Ca2ZrTiAs4 in P2/m; r²SCAN; colour CIELAB (L*) 65; colour CIELAB (a*) 7; colour CIELAB (b*) -3; colour CIELAB (C*) 8
In3Ca7O2 in Cmmm, #65; TM; density of states within about 0.4 eV of the Fermi level 0.338 states/eV per atom
TiZr2HfN4 in P2/m, #10; r²SCAN; volume 11.3 Å³ per atom
V4SnO12 in C2, #5; r²SCAN (remark: signs depend on the cell's orientation); Pockels coefficient (r41) -0.42 pm/V; Pockels coefficient (r52) -0.18 pm/V
TaPt9Zn2 in P4/mmm; r²SCAN; colour CIELAB (L*) 84; colour CIELAB (a*) -2; colour CIELAB (b*) -1; colour CIELAB (C*) 2
EuAg5 in P6/mmm; r²SCAN; resistivity times mean free path along worst axis 16.5 ×10⁻¹⁶ Ω m²; spin polarisation of current -14 %
GaZnLa6 in I4/mmm, #139; r²SCAN; elastic constant (C11) 56.8 GPa; elastic constant (C12) 26.2 GPa; elastic constant (C13) 25.3 GPa; elastic constant (C33) 45.6 GPa; elastic constant (C44) 31.7 GPa; elastic constant (C66) 20.7 GPa
ScPuO3 in Pnma; r2SCAN+U; sizes of spin moments (with spin-orbit coupling, Pu) 4.21 μB
LiAgP2S6 in C2/c; r2SCAN + SOC; valence spin splitting 0.00 meV; valence spin splitting coefficient α 0.00 eV Å; conduction spin splitting 0.00 meV; conduction spin splitting coefficient α 0.00 eV Å
NO5SF in R3m, #160; HSE06; calculated least direct gap 3.00 eV
CaGe2O5 in Pbam, #55, neutral V_{Ge}, Wyckoff position 4h (0.11, 0.65, 0.5), in the Ge-rich limit; r²SCAN; change of net moment 0.0 μB
V2SiMoC4 in P3m1, #156, (0001)-plane biaxial strain: -1%; PET-MAD-S 1.6 (machine-learned potential); volume 11.3 Å³ per atom
CaMgAgGe2 in I-4m2; r²SCAN; permittivity at 633 nm (ε1) 3.4; permittivity at 633 nm (ε2) 19
Nd4GeO8 in Pnma, #62; r²SCAN; formation energy -3.30 eV per atom
CaZnAl in Pnma; r²SCAN; wavelength (dip in reflectance) 410 nm; reflectance (dip in reflectance) 53 %
GaPtRuTi in I-4m2, #119; r²SCAN; mean interband ε2 from 800 to 2500 nm 9.8